DFT results

PBE run on ZnCdTe₂ (R3m) finished: cell volume V (hexagonal axes) = 390.3 Å³, number of atoms in the cell = 12